When BN/WTe2 bilayer is calculated with r2SCAN+rVV10, the interlayer adhesion energy is 16.4 meV/Å², the interlayer distance is 3.73 Å and the interface dipole energy is -0.168 eV.
When ZrNCl/GeI2 bilayer is calculated with r2SCAN+rVV10, the interlayer adhesion energy is 10.9 meV/Å², the interlayer distance is 3.57 Å and the interface dipole energy is -0.0266 eV.
We ran r2SCAN+rVV10 on MoSSe on Mo0.5W0.5S2 and found that its interlayer adhesion energy is 17.75 meV/Å², its interlayer distance is 3.488 Å and its interface dipole energy is -0.041 eV.
We ran r2SCAN+rVV10 on BiTeCl/MoS2 bilayer and found that its interlayer adhesion energy is 12.30 meV/Å², its interlayer distance is 3.306 Å and its interface dipole energy is -0.021 eV.
When InSe/GeBi2Te4 bilayer is calculated with r2SCAN+rVV10, the interlayer adhesion energy is 12.85 meV/Å² and the interlayer distance is 3.588 Å.
When Bi2Te3/MoSi2N4 bilayer is calculated with r2SCAN+rVV10, the interlayer adhesion energy is 15.74 meV/Å² and the interlayer distance is 3.531 Å.
When WSTe/PtS2 bilayer is calculated with r2SCAN+rVV10 (remark: unreliable, as it has next to no gap), the interlayer adhesion energy is 16.7 meV/Å², the interlayer distance is 3.62 Å and the interface dipole energy is -0.227 eV.
When LaOI on MoSTe is calculated with r2SCAN+rVV10, the interlayer adhesion energy is 13.0 meV/Å², the interlayer distance is 3.94 Å and the interface dipole energy is -0.0405 eV.
When PtSTe/HfNCl bilayer is calculated with r2SCAN+rVV10, the interlayer adhesion energy is 12.9 meV/Å², the interlayer distance is 3.70 Å and the interface dipole energy is 0.0968 eV.
When GeH on HfSe2 is calculated with r2SCAN+rVV10 (remark: unreliable, as it has next to no gap), the interlayer adhesion energy is 8.74 meV/Å², the interlayer distance is 2.705 Å and the interface dipole energy is -0.077 eV.
We ran r2SCAN+rVV10 on MoTeSe on ZrS2 and found that its interlayer adhesion energy is 15.82 meV/Å², its interlayer distance is 3.36 Å and its interface dipole energy is -0.113 eV.
We ran r2SCAN+rVV10 on PtSe2 on MoTe2 and found that its interlayer adhesion energy is 16.1 meV/Å², its interlayer distance is 3.65 Å and its interface dipole energy is 0.167 eV.